DFT results

When CsLaS₂ [#194] (lattice parameters set to CsTbS₂ values) is calculated with DFT (r2SCAN), the wavenumber of the lowest-lying optical phonon at the Brillouin zone centre (negative if imaginary) is 44.12 cm-1.
When conduction-band electrons in Zn₅In₂S₈ [#119] is calculated with HSE06+SOC, the S (300 K, doping 1e+18 cm⁻³) is -292 uV/K, the S (300 K, doping 1e+19 cm⁻³) is -120 uV/K and the S (300 K, doping 1e+20 cm⁻³) is -32 uV/K.
When Pd₈SiSb₂ [#12] is calculated with DFT (r2SCAN), the Pd-4d N(E_F) per eV per Pd atom is 0.20, the Si-3p N(E_F) per eV per Si atom is 0.23, the Sb-5s N(E_F) per eV per Sb atom is 0.055 and the Sb-5p N(E_F) per eV per Sb atom is 0.37.
We ran r2SCAN+D3(BJ) on MoWSe4 [P-6m2] and found that its mass density is 8.045 g cm⁻³, its mean distance to the closest neighbouring atom is 2.527 Å, its unit cell dimension a is 3.299 Å, its unit cell dimension c is 13.04 Å and its average distance from the W site to its 6 nearest neighbors is 2.529 Å.
We ran r2SCAN+rVV10 on C₁₀H₈MnN₆O₄S₂ [#2] and found that its electron band mass is 2.90 m0.
We ran DFT (r2SCAN) on ZrTiSn [#129] and found that its interband contribution to ε_2 at 0.5 eV is 25, its interband contribution to ε_2 at 0.75 eV is 27, its interband contribution to ε_2 at 1 eV is 29, its interband contribution to ε_2 at 1.25 eV is 27, its interband contribution to ε_2 at 1.5 eV is 24 and its interband contribution to ε_2 at 2 eV is 20.
We ran r2SCAN+rVV10 with HSE06 band edges on P-4m2 AlGaAs2(100) [zincblende (110)] on F-43m TiPtGe(100) and found that its VBO (AlGaAs₂ relative to TiPtGe) is -0.30 eV and its CBO (AlGaAs₂ relative to TiPtGe) is -0.05 eV.
When Sr₄Ca₄Mn₇FeO₂₄ [#8] is calculated with r2SCAN+U, the Sr-4d N(E_F) per eV per Sr atom is 0.003, the Ca-3d N(E_F) per eV per Ca atom is 0.003, the Mn-3d N(E_F) per eV per Mn atom is 0.021, the Fe-3d N(E_F) per eV per Fe atom is 0.20 and the O-2p N(E_F) per eV per O atom is 0.058.
When O vacancy in Te2O5 [P21] (site 2a at 0.17 0.58 0.79) is calculated with r2SCAN with HSE06 band edges (remark: further charges may be stable), the (2+/0) CTL above the VBM is 1.32 eV, the (2+/0) CTL below the CBM is 1.84 eV, the (0/−) CTL above the VBM is 2.41 eV, the (0/−) CTL below the CBM is 0.75 eV, the (−/2−) CTL above the VBM is 3.15 eV and the (−/2−) CTL below the CBM is 0.02 eV.
When RaGd₂F₈ [#12] is calculated with r2SCAN shifted to the HSE06 gap, the energy at which direct absorption first reaches 1 per micrometre is 9.19 eV, the theoretical offset of the absorption onset above the band gap is 0.18 eV, the energy at which direct absorption first reaches 10 per micrometre is 9.58 eV, the α_dir(589 nm) is 0.00 per μm and the photovoltaic efficiency limit of a 0.5 μm film from direct optical transitions is 0.0 %.
We ran r2SCAN and r2SCAN+rVV10 on Ga₂Te₂S [#44] and found that its largest component of the Pockels tensor is 6.28 pm/V, its maximum electro-optic figure of merit n³r is 138 pm/V and its max. EO figure of merit n³r/ε_r (ε_r parallel to the field) is 11.7 pm/V.
When Rb2PbThSe4 [P2/m] is calculated with r2SCAN+rVV10, the constant-volume specific heat capacity at 298 K is 0.211 kJ/(kg K).